First-principles data

LDA predicts that Al2SbAs (P-4m2) has a volume of the unit cell of 101.0 Å³ and a number of atoms in the cell of 4.
PET-OMat-S (machine-learned potential) gives Co2 Pd1 Pt5 (I4/mmm) a volume of the unit cell of 233.2 Å³ and a number of formula units Z of 2.
r2SCAN+rVV10 gives CsPdCl3 (P63/mmc) a volume of the unit cell (Z = 2) of 269.6 Å³ and a volume per atom of 26.96 Å³.
PET-OMat-S (machine-learned potential) gives mu-Nb6Ni7 a volume of the unit cell (hexagonal axes) of 545.6 Å³ and a number of atoms in the cell of 39.
HSE06 predicts that MoNi2Ga (P4/mmm) has a volume of the unit cell (Z = 1) of 49.16 Å³.
r²SCAN predicts that Cd1 Mg2 Te5 Zn2 (Imm2) has a volume of the unit cell of 638.0 Å³ and a number of formula units Z of 2.
WC gives CaLaS2 (P4/mmm) a volume of the unit cell (Z = 1) of 95.34 Å³.
r²SCAN gives InGaAsSb (Pmm2) a volume of the unit cell of 114.8 Å³ and a number of atoms in the cell of 4.
r2SCAN+rVV10 predicts that F8 Hf1 Sn1 (C2/c) has a volume of the unit cell of 511.2 Å³, a number of formula units Z of 4 and a volume per atom of 12.78 Å³.
PBEsol gives CsKLi2ZrSe4 (P2) a volume of the unit cell of 266.7 Å³ and a number of formula units Z of 1.
r²SCAN predicts that RbLiCdS2 (I-4m2) has a volume of the unit cell (Z = 2) of 243.9 Å³ and a volume per atom of 24.39 Å³.
PBE gives tellurium-I a volume of the unit cell (3 atoms) of 105.0 Å³ and a volume per atom of 35.00 Å³.
r²SCAN gives Ca2 In2 O5 (Ima2) a volume of the unit cell of 510.0 Å³ and a number of formula units Z of 4.
PBEsol predicts that As1 Cd1 Cs1 (P4/nmm) has a volume of the unit cell of 183.8 Å³ and a number of formula units Z of 2.
PBEsol gives A-type lanthanum oxide a volume of the unit cell (Z = 1) of 79.70 Å³ and a volume per atom of 15.94 Å³.
r²SCAN predicts that Nb1 Rh3 (P63/mmc) has a volume of the unit cell (8 atoms) of 115.6 Å³.
MACE-MPA-0 (machine-learned potential) gives O6 Sn1 Sr2 Ta1 (P4/mmm) a volume of the unit cell of 138.8 Å³, a number of atoms in the cell of 10 and a volume per atom of 13.88 Å³.
r2SCAN+U gives ZnNi4NbO8 (R3m) a volume of the unit cell (hexagonal axes) of 448.6 Å³, a number of atoms in the cell of 42 and a volume per atom of 10.68 Å³.
revTPSS predicts that Cl4 Cu2 Zn1 (P-42m) has a volume of the unit cell of 150.3 Å³ and a number of atoms in the cell of 7.
PET-MAD-S 1.6 (machine-learned potential) predicts that zinc-blende aluminum phosphide has a volume of the unit cell (8 atoms) of 164.2 Å³.
r²SCAN predicts that Al3 Co4 Si1 (P4/mmm) has a volume of the unit cell of 88.72 Å³, a number of atoms in the cell of 8 and a volume per atom of 11.09 Å³.
r2SCAN+rVV10 gives 2H-WTe2 (P63/mmc) a volume of the unit cell (6 atoms) of 155.0 Å³.
r²SCAN gives La4 Mn1 Sn8 (Pmm2) a volume of the unit cell of 375.4 Å³ and a number of formula units Z of 1.
r²SCAN predicts that B4 Os1 U1 (Pbam) has a volume of the unit cell (24 atoms) of 246.5 Å³.
HSE06 gives Hf1 O3 Y2 (I4/mmm) a volume of the unit cell of 158.5 Å³ and a number of atoms in the cell of 12.
PET-OMat-S (machine-learned potential) predicts that Ni3Fe (Fm-3m) has a volume of the unit cell of 178.0 Å³ and a number of formula units Z of 4.
r²SCAN predicts that hafnium oxide (HfO2) (Pca21) has a volume of the unit cell of 133.6 Å³, a number of formula units Z of 4 and a volume per atom of 11.13 Å³.
HSE06 gives BaAgAl (P4/nmm) a volume of the unit cell of 181.6 Å³ and a number of formula units Z of 2.
LDA gives ZnCN2 (R-3m) a volume of the unit cell (hexagonal axes, Z = 3) of 121.6 Å³.
r2SCAN+rVV10 gives Br31 Cu1 Zr16 (R3m) a volume of the unit cell (hexagonal axes) of 3554 Å³ and a number of atoms in the cell of 144.
BLYP predicts that N1 Zn2 (P42/mnm) has a volume of the unit cell (6 atoms) of 82.33 Å³.
LDA predicts that Al1 Ba1 Pd1 Si2 (I4mm) has a volume of the unit cell of 198.1 Å³ and a number of formula units Z of 2.